When InGaAs2(001) [zincblende (100)] deposited on RbN3(112) is calculated with r²SCAN+rVV10 with HSE06 band edges, the valence band step from the substrate to the film is 2.61 eV and the conduction band step from the substrate to the film is -2.39 eV.